Simulation summary

crystal & space group & functional & result \\
\hline
trigonal Al$_{2}$Si & P$\bar{3}$m1, #164 & HSE06+D3(BJ) & volume of the conventional unit cell 53.16 Å³; number of atoms in the cell 3; volume per atom 17.72 Å³ \\
triclinic Ca$_{4}$TiSn$_{3}$O$_{12}$ & P$\bar{1}$, #2 & DFT-HSE06 & volume of the unit cell (Z = 1) 240.4 Å³ \\
orthorhombic LuCu$_{4}$Ga & Cmmm, #65 & DFT (LDA) & cell volume (12 atoms) 166.9 Å³ \\
rhombohedral Ca$_{2}$Cu$_{3}$Si & R$\bar{3}$m, #166 & PET-MAD-S 1.6 (machine-learned potential) & conventional cell volume (hexagonal axes) 307.0 Å³; number of atoms in the cell 18 \\
hexagonal Ti$_{4}$GeC$_{2}$P & P$\bar{6}$m2, #187 & PET-OMAD-S (machine-learned potential) & cell volume 100.9 Å³; number of atoms in the cell 8 \\
Sc3Rh2Cu & P2/m & DFT-r2SCAN & volume of the unit cell 100.8 Å³; number of atoms in the cell 6; volume per atom 16.80 Å³ \\
orthorhombic NbMoSe$_{3}$Te & Pmn2$_{1}$, #31 & rVV10 & unit cell volume 281.2 Å³; number of atoms in the cell 12 \\
monoclinic La$_{2}$MgNbO$_{6}$ & P2$_{1}$/c, #14 & DFT-r2SCAN & volume of the conventional unit cell (Z = 2) 256.8 Å³ \\
tetragonal LaSb$_{2}$O$_{4}$Cl & P4/mmm, #123 & N12 & conventional cell volume 130.4 Å³; number of formula units Z 1 \\
Mg2FeGe2 & C2/m & DFT-r2SCAN & volume of the unit cell (Z = 4) 350.0 Å³; volume per atom 17.50 Å³ \\
trigonal yttrium(III) selenide (Y$_{2}$Se$_{3}$) & P$\bar{3}$m1, #164 & DFT (LDA) & unit-cell volume (Z = 1) 124.6 Å³ \\
trigonal BaCaMg$_{8}$Y$_{2}$ & P3m1, #156 & WC & cell volume 325.9 Å³; number of formula units Z 1 \\
hexagonal CdSc$_{4}$C$_{2}$S & P$\bar{6}$m2, #187 & PET-OMat-S (machine-learned potential) & volume of the conventional unit cell 137.4 Å³; number of formula units Z 1 \\
orthorhombic V$_{3}$FeN & Cmcm, #63 & SG4 & cell volume (20 atoms) 215.5 Å³; volume per atom 10.78 Å³ \\
trigonal Al$_{4}$Se$_{3}$S & P3m1, #156 & PET-MAD-S 1.6+D3(BJ) (machine-learned potential) & volume of the conventional unit cell 192.4 Å³; number of formula units Z 1 \\
rhombohedral KTlO$_{2}$ & R$\bar{3}$m, #166 & PBE+D3(BJ) & cell volume (hexagonal axes, 12 atoms) 194.2 Å³ \\